We ran r2SCAN+rVV10 on C15H12BrN3O (P21) and found that its E above hull is 327 meV atom⁻¹, its cohesive energy is 5.05 eV per atom and its D_calc is 1.69 g/cc.
When NaBrF6 (C2/m) is calculated with r2SCAN+rVV10, the E above hull is 19 meV atom⁻¹, the cohesive energy is 2.51 eV per atom and the D_calc is 3.27 g/cc.